Calculated properties

## tetragonal CuGaGeTe₄ in I4̄, at 300 K
r2SCAN+rVV10 results
frequency below which heat is carried (50%): 36 cm-1
frequency below which heat is carried (90%): 68 cm-1

## GeO in Pmn21, at 300 K
r2SCAN+rVV10 results
frequency below which heat is carried (50%): 54 cm-1
frequency below which heat is carried (90%): 161 cm-1

## orthorhombic BaY₂S₄ in Cmcm, at 600 K
r2SCAN+rVV10 results
frequency below which heat is carried (50%): 48 cm-1
frequency below which heat is carried (90%): 154 cm-1

## monoclinic BaMn₂O₄ in P2₁/m, at 300 K
r2SCAN+U results
frequency below which heat is carried (50%): 99 cm-1
frequency below which heat is carried (90%): 361 cm-1

## Al7BN8 in Cm, at 300 K
DFT-r2SCAN results
frequency below which heat is carried (50%): 140 cm-1
frequency below which heat is carried (90%): 323 cm-1

## spiroffite-type Co₂Te₃O₈, at 300 K
r2SCAN+U results
frequency below which heat is carried (50%): 42 cm-1
frequency below which heat is carried (90%): 181 cm-1

## monoclinic Y₂Mo₄O₁₅ in P2₁/c, at 300 K
DFT-r2SCAN results
frequency below which heat is carried (50%): 36 cm-1

## perovskite calcium zirconium sulfide in Pnma, at 300 K
DFT-r2SCAN results
frequency below which heat is carried (50%): 51 cm-1
frequency below which heat is carried (90%): 153 cm-1

## Ga2AlSb3 in I-4m2, at 600 K
r2SCAN+rVV10 results
frequency below which heat is carried (50%): 35 cm-1
frequency below which heat is carried (90%): 76 cm-1

## orthorhombic MgZnZrO₄ in Imma, at 600 K
DFT-r2SCAN results
frequency below which heat is carried (50%): 68 cm-1
frequency below which heat is carried (90%): 220 cm-1

## Na4FeO3 in Cc, at 300 K
r2SCAN+U results
frequency below which heat is carried (50%): 55 cm-1
frequency below which heat is carried (90%): 196 cm-1

## trigonal TlRaIO₆ in P312, at 600 K
DFT-r2SCAN results
frequency below which heat is carried (50%): 35 cm-1
frequency below which heat is carried (90%): 177 cm-1

## monoclinic Cd₂Br₃F in C2/m, at 300 K
r2SCAN+rVV10 results
frequency below which heat is carried (50%): 33 cm-1
frequency below which heat is carried (90%): 77 cm-1

## monoclinic MgCd₂Te₃ in Cc, at 300 K
r2SCAN+rVV10 results
frequency below which heat is carried (50%): 21 cm-1
frequency below which heat is carried (90%): 51 cm-1

## 3R-tungsten(IV) selenide, at 600 K
r2SCAN+rVV10 results
frequency below which heat is carried (50%): 71 cm-1
frequency below which heat is carried (90%): 112 cm-1

## β-bismuth orthotantalate, at 300 K
DFT-r2SCAN results
frequency below which heat is carried (50%): 48 cm-1
frequency below which heat is carried (90%): 311 cm-1

## GaTaO4 in Pnc2, at 600 K
DFT-r2SCAN results
frequency below which heat is carried (50%): 71 cm-1
frequency below which heat is carried (90%): 324 cm-1

## orthorhombic Ca₂PtO₄ in Pbam, at 300 K
DFT-r2SCAN results
frequency below which heat is carried (50%): 85 cm-1
frequency below which heat is carried (90%): 241 cm-1

## monoclinic TlSbO₂ in C2/c, at 300 K
r2SCAN+rVV10 results
frequency below which heat is carried (50%): 32 cm-1
frequency below which heat is carried (90%): 337 cm-1

## SrScAsH2 in Cmcm, at 600 K
DFT-r2SCAN results
frequency below which heat is carried (50%): 82 cm-1
frequency below which heat is carried (90%): 184 cm-1

## monoclinic LaCuMgS₃ in P2₁/m, at 300 K
DFT-r2SCAN results
frequency below which heat is carried (50%): 43 cm-1
frequency below which heat is carried (90%): 142 cm-1

## gamma-GeSe in P63mc, at 300 K
r2SCAN+rVV10 results
frequency below which heat is carried (50%): 52 cm-1
frequency below which heat is carried (90%): 103 cm-1

## cubic MnSc₂O₄ in Fd3̄m, at 300 K
r2SCAN+U results
frequency below which heat is carried (50%): 71 cm-1
frequency below which heat is carried (90%): 204 cm-1

## MgZn7O8 in P3m1, at 300 K
DFT-r2SCAN results
frequency below which heat is carried (50%): 65 cm-1
frequency below which heat is carried (90%): 131 cm-1

## ZnNiF4 in P-1, at 300 K
r2SCAN+U results
frequency below which heat is carried (50%): 60 cm-1
frequency below which heat is carried (90%): 211 cm-1

## Cs2MnSe2 in Ibam, at 300 K
r2SCAN+rVV10 results
frequency below which heat is carried (50%): 26 cm-1
frequency below which heat is carried (90%): 91 cm-1

## Sr2ZnAsP in Cmc21, at 300 K
r2SCAN+rVV10 results
frequency below which heat is carried (50%): 45 cm-1
frequency below which heat is carried (90%): 128 cm-1

## trigonal InAlTeO₆ in P3̄1c, at 600 K
DFT-r2SCAN results
frequency below which heat is carried (50%): 85 cm-1
frequency below which heat is carried (90%): 235 cm-1

## rhombohedral BiMgO₃ in R3, at 300 K
DFT-r2SCAN results
frequency below which heat is carried (50%): 40 cm-1
frequency below which heat is carried (90%): 147 cm-1

## monoclinic YbCuW₂O₈ in P2/c, at 300 K
DFT-r2SCAN results
frequency below which heat is carried (50%): 50 cm-1
frequency below which heat is carried (90%): 263 cm-1

## orthorhombic YOS in Cmce, at 600 K
DFT-r2SCAN results
frequency below which heat is carried (50%): 98 cm-1
frequency below which heat is carried (90%): 394 cm-1

## zinc orthosilicate phase III, at 300 K
DFT-r2SCAN results
frequency below which heat is carried (50%): 50 cm-1
frequency below which heat is carried (90%): 108 cm-1